Q: What does r2SCAN shifted to the HSE06 gap + spin-orbit coupling give for LiTl2PaSe4 in P2/m?
A: The zero-frequency electronic refractive index is 2.80, the optical permittivity ε_opt is 7.82, the n(589 nm) is 3.19, the double refraction at long wavelengths is 0.343, the optical birefringence at 589 nm is 0.525 and the direct absorption edge (α = 1 μm⁻¹) is 2.08 eV.

Q: What does r2SCAN+rVV10 shifted to the HSE06 gap give for C₂₈H₂₂N₈O₆ in P1̄?
A: The zero-frequency electronic refractive index is 1.81, the optical permittivity ε_opt is 3.29, the n(589 nm) is 1.87, the double refraction at long wavelengths is 0.515, the optical birefringence at 589 nm is 0.602 and the Abbe number V_d is 17.

Q: What does r2SCAN shifted to the HSE06 gap give for BaTcO₄ in I4₁/a?
A: The n(E ⊥ c) at 589 nm is 1.77 and the real part of the refractive index for E ∥ c at 589 nm is 2.00.

Task: estimate the r2SCAN+rVV10 result for C12H18BaN8O10 in C2.
Answer: EFG tensor eigenvalue V_zz for Ba 5.96 ×10²¹ V/m², EFG asymmetry parameter η at the Ba site 0.53, absolute value of eQV_zz/h at the barium nucleus 34.0 MHz and highest NQR transition frequency for Ba 17.8 MHz

Q: What does GGA-PBEsol give for Au₅Ag₆Cu in Immm?
A: The density of states within about 0.4 eV of the Fermi energy is 0.266 states/eV per atom, the Voigt–Reuss–Hill shear modulus is 32.65 GPa, the E_VRH is 91.10 GPa, the isotropic Poisson ratio (VRH) is 0.395, the aggregate compressional wave velocity V_P is 3.624 km/s and the isotropic aggregate V_S is 1.509 km/s.

Q: What does r²SCAN give for RhF₃ (rhodium(III) fluoride) in Pm3̄m (spin-restricted)?
A: The enthalpy of formation is -1.6 eV atom⁻¹.
Measurements on RhF3 (R-3c) find a formation enthalpy of -143.6 kcal/mol (298 K).

Q: What does r²SCAN give for NdHf₃S₆ in I4₁/amd (remark: 4f moments left out)?
A: The net magnetization is 0.0 μB per atom.

Task: estimate the SevenNet-0 (machine-learned potential) result for Sr₄Au₄BiSb₃ in P4̄3m.
Answer: minimum optical phonon frequency ω_min at the Γ point (imaginary modes negative) 19.62 cm^-1

Q: What does r2SCAN + spin-orbit coupling give for n-type carriers in La₃YSc₄O₁₂ in Pm?
A: The thermoelectric power (TEP) at 600 K with doping of 1e+18 per cubic centimetre is -673 μV/K, the thermoelectric power (TEP) at 600 K with doping of 1e+19 per cubic centimetre is -475 μV/K, the thermoelectric power (TEP) at 600 K with doping of 1e+20 per cubic centimetre is -282 μV/K and the thermoelectric power (TEP) at 600 K with doping of 1e+21 per cubic centimetre is -118 μV/K.

Q: What does r²SCAN give for VZnAl₂ in I4̄m2?
A: The net magnetization is 0.3 μB per atom.

Q: What does r2SCAN+rVV10 give for Ba₄RhCu₂Zn in P6̄m2?
A: The Zn 3d orbital occupancy per atom is 10 and the Zn 3d-band center vs. E_F (occupied states) is -7.40 eV.

Task: estimate the r2SCAN+rVV10 result for C₁₄H₁₄MnN₄O₄ in Iba2.
Answer: average spin moment m_s per Mn site including the moments it induces 5 Bohr magnetons